First-principles data

Q: What does DFT (r2SCAN) give for BaAg₃ (space group Pnma, No. 62)?
A: The field gradient Vzz (Ba) is 5.91 ×10²¹ V/m², the field gradient's asymmetry (Ba) is 0.65, the quadrupole coupling size (Ba) is 33.7 MHz and the highest NQR line (Ba) is 18.0 MHz.